crystal, symmetry, case, functional, remark, result
orthorhombic WMoS4, "Cmm2, No. 35", "Nb substituting for Mo (NbMo), optimal growth conditions for forming the defect", r2SCAN+rVV10 with HSE06 band edges, -, formation energy ΔEf with the Fermi level at the center of the bandgap -0.43 eV
diamond cubic Si, Fd-3m, Sn on Si's site next to interstitial H, r²SCAN, -, transition level ε(+1/-1) measured from the VBM 0.45 eV
TiW(100) [bcc (100)]/dicalcium stannide (100), -, -, r2SCAN+rVV10, this method failed a lab check: work of separation, work of separation 1.64 J m-2
LiCa2Zn2P3, P63/mmc, -, r²SCAN, -, E_hull 21 meV atom⁻¹; cohesive energy 3.31 eV/atom; volumetric mass density 3.38 g cm⁻³
sodium magnesium fluoride (101)/potassium magnesium fluoride (100) interface, -, -, r2SCAN+rVV10 with HSE06 band edges, -, valence band offset Ev(NaMgF3) − Ev(KMgF3) -0.0798 eV; conduction band offset Ec(NaMgF3) − Ec(KMgF3) -0.268 eV
TiPt12Ga3, P4/mmm, -, r²SCAN, -, maximum ρλ over the transport axes 17.4 ×10⁻¹⁶ Ω m²
orthorhombic zirconia, "Pca21, No. 29", "Si substituting for Zr (SiZr), optimal growth conditions for forming the defect", r2SCAN with HSE06 band edges, further charges may be stable, ΔEf(q = +3) with the Fermi energy at the VBM -0.12 eV; ΔEf(q = 0) with the Fermi energy at the VBM 2.84 eV; ΔEf(q = -1) with the Fermi energy at the VBM 7.63 eV; ΔEf(q = -2) with the Fermi energy at the VBM 12.56 eV
Y3CuSn2, Pnma, -, r²SCAN, -, 4d orbital population per Y atom (occupied states) 2.0; centre of gravity of the occupied Y 4d states with respect to the Fermi energy -1.78 eV; 3d orbital population per Cu atom (occupied states) 9.7; centre of gravity of the occupied Cu 3d states with respect to the Fermi energy -3.32 eV; 5s orbital population per Sn atom (occupied states) 1.4; centre of gravity of the occupied Sn 5s states with respect to the Fermi energy -7.64 eV
monoclinic C12H16Cl4N2Pd, "C2/m, No. 12", -, r2SCAN+rVV10, -, stiffness coefficient c44 2.1 GPa; stiffness coefficient c55 2.4 GPa; stiffness coefficient c66 1.4 GPa; stiffness coefficient c15 -0.6 GPa; stiffness coefficient c25 0.5 GPa; stiffness coefficient c35 7.1 GPa
monoclinic Y4N2Te2S, "C2/m, No. 12", -, r²SCAN, -, electron polaron coupling constant α 1.35; electron polaron binding energy Ep 55 meV; polaron-renormalized electron effective mass 0.86 m_e; hole Fröhlich coupling constant 1.13; hole polaron binding energy 46 meV; m_pol (holes) 0.52 m_e
KPbBiCl6, P-31c, -, r2SCAN+rVV10, -, EFG Vzz (K) 0.41 ×10²¹ V/m²; potassium electric field gradient (EFG) asymmetry parameter 0.00; magnitude of the K quadrupole coupling constant 0.593 MHz; highest K NQR frequency 0.296 MHz; EFG Vzz (Pb) 5.88 ×10²¹ V/m²; lead electric field gradient (EFG) asymmetry parameter 0.00
titanium dioxide (100) (P42/mnm)/lead zirconate (011), -, -, r2SCAN+rVV10, -, work of separation 1.00 J m-2; shortest film–substrate distance 1.75 angstrom; interface dipole (ID) 0.90 eV